r2SCAN+rVV10 predicts that monoclinic GaTe [C2/m] has a net magnetic moment of 0.00 μB per formula unit.
DFT-PBEsol predicts that IrCo₂NiGa₄ [R-3m] (remark: other calculations of this phase find no net moment) has a total spin moment of 1.40 μB per formula unit.